r2SCAN meta-GGA run on Ba8Sr3 in C2/m finished: ħω_p = 0.93 eV, square root of the mean-square Fermi velocity = 1.87 ×10⁵ m/s, ρλ = 119 ×10⁻¹⁶ Ω m², minimum unscreened plasma frequency = 0.83 eV, maximum plasma frequency = 1.00 eV, ρ_0λ along the best axis = 106 ×10⁻¹⁶ Ω m²